Calculated properties

Task: estimate the DFT (r2SCAN) result for trigonal Hg2 Mg2 S1 Se3 (P3m1) (-1% biaxial strain in the (10-10) plane).
Answer: frequency of the lowest Γ-point optical mode (negative values denote imaginary frequencies) 16.75 1/cm

Q: What does DFT (r2SCAN) give for rhombohedral V4CH3 (R-3m)?
A: The V 3d PDOS at EF (states/eV/V atom) is 1.04, the C 2p PDOS at EF (states/eV/C atom) is 0.067 and the H 1s PDOS at EF (states/eV/H atom) is 0.004.

Task: estimate the r2SCAN with HSE06 band edges result for a H vacancy in hexagonal NaPO3NH3 (monosodium phosphoramidate) (P63).
Answer: unpaired-electron count n_unp at a net charge of +1 0.00, unpaired-electron count n_unp at a net charge of 0 1 and unpaired-electron count n_unp at a net charge of -1 0.00

Task: estimate the DFT (r2SCAN) result for LaCu4P3 (P4/mmm).
Answer: number of electrons in occupied 5d states per La atom 2.1, number of electrons in occupied 4f states per La atom 0.2, centre of gravity of the occupied La 4f states with respect to the Fermi energy -1.81 eV, number of electrons in occupied 3d states per Cu atom 9.7, centre of gravity of the occupied Cu 3d states with respect to the Fermi energy -3.46 eV and number of electrons in occupied 3p states per P atom 4.1

Q: What does r2SCAN + spin-orbit coupling give for free holes in orthorhombic IO2F (iodyl fluoride) (P212121)?
A: The maximum power factor divided by relaxation time at 300 K is 10 ×10¹⁰ W/(m K² s), the maximum power factor divided by relaxation time at 600 K is 21 ×10¹⁰ W/(m K² s) and the maximum power factor divided by relaxation time at 900 K is 26 ×10¹⁰ W/(m K² s).

Q: What does HSE06 + spin-orbit coupling give for n-type carriers in trigonal O6 Sn1 Ti2 (P-31m)?
A: The Seebeck coefficient α for a doping density of 1e+18/cm³ at 600 K is -620 μV K⁻¹, the Seebeck coefficient α for a doping density of 1e+19/cm³ at 600 K is -422 μV K⁻¹, the Seebeck coefficient α for a doping density of 1e+20/cm³ at 600 K is -231 μV K⁻¹ and the Seebeck coefficient α for a doping density of 1e+21/cm³ at 600 K is -84 μV K⁻¹.

Q: What does DFT (r2SCAN) give for orthorhombic Ti2 Zr1 (Cmcm)?
A: The DOS at the Fermi level is 0.88 per eV per atom.

Task: estimate the DFT (r2SCAN) result for the (102) surface of tetragonal Cu2 Ga1 In1 Se4 (I-4) (terminated by half a plane of Se over Cu2InGaSe2, from the bulk band edges).
Answer: surface ionisation energy 4.95 eV

Q: What does DFT (r2SCAN) give for monoclinic Ca1 O8 P2 Sn1 (C2/m) (remark: without LO-TO splitting)?
A: The highest-frequency Γ mode without LO–TO splitting is 1219 1/cm.

Task: estimate the r2SCAN+rVV10 result for orthorhombic Fr2O2 (francium peroxide) (Immm).
Answer: formation energy -1.13 eV per atom

Q: What does DFT-PBEsol give for triclinic CuV2O6 (copper metavanadate) (P-1) (-0.5% uniaxial strain along [001])?
A: The frequency of the lowest Γ-point optical mode (negative values denote imaginary frequencies) is 100.5 1/cm.

Q: What does DFT (r2SCAN) give for hexagonal Al3 Cu2 Pd1 Y3 (P-62m)?
A: The color coordinate L* is 75, the a* coordinate in CIELAB color space is 0.00, the b* (CIELAB color) is 1 and the C* is 1.